First-principles data

| Compound | Symmetry | Method | Remark | Result |
|---|---|---|---|---|
| A-site-ordered perovskite BaLaCo2O6 | P4/mmm | r²SCAN | - | E_above_hull 85 meV/atom; energy of cohesion 5.47 eV per atom; DOS(E_F) 0.38 per eV per atom; γ_bare 9.0 mJ/(mol K²); ρ 7.03 g cm⁻³ |
| LiUO2(AsO4)·4H2O | P4/n, no. 85 | r2SCAN+rVV10 | - | constant-volume heat capacity at 50 K 59 J/(mol K); constant-volume heat capacity at 100 K 136 J/(mol K); constant-volume heat capacity at 200 K 237 J/(mol K); constant-volume heat capacity at 298 K 300 J/(mol K); constant-volume heat capacity at 600 K 391 J/(mol K); constant-volume heat capacity at 1000 K 439 J/(mol K) |
| Ni4Pt5 | C2/m, no. 12 | r²SCAN | - | E_above_hull 39 meV/atom; energy of cohesion 5.31 eV per atom; DOS(E_F) 1.07 per eV per atom; γ_bare 22.68 mJ/(mol K²); ρ 16.61 g cm⁻³; formation energy with SOC -0.083 eV per atom |
| ZnTi2O4 | Cmcm | PBEsol+DMFT | - | electronic specific-heat coefficient γ 8.827 mJ/(mol K²) |
| Zr2TaZn | P4/mmm, no. 123 | r²SCAN | - | E_above_hull 103 meV/atom; energy of cohesion 5.26 eV per atom; DOS(E_F) 1.01 per eV per atom; γ_bare 9.52 mJ/(mol K²); ρ 9.14 g cm⁻³; formation energy with SOC -0.061 eV per atom |
| V5WMo2 | Pbam, no. 55 | r²SCAN | - | E_above_hull 81 meV/atom; energy of cohesion 5.34 eV per atom; DOS(E_F) 0.78 per eV per atom; γ_bare 14.80 mJ/(mol K²); ρ 9.20 g cm⁻³; formation energy with SOC -0.013 eV per atom |
| 64.1HfO2–25.4ZrO2–10.5La2O3 glass (mol%) | - | r2SCAN+rVV10 | a learned potential made the glass | vibrational entropy at 300 K 2.55 k_B per atom; E_ZPE 64.4 meV/atom |
| Si55N28C12H5 glass (mass density 2.424 g cm⁻³) | - | r2SCAN+rVV10 | a learned potential made the glass | vibrational entropy at 300 K 1.52 k_B per atom; E_ZPE 99.6 meV/atom |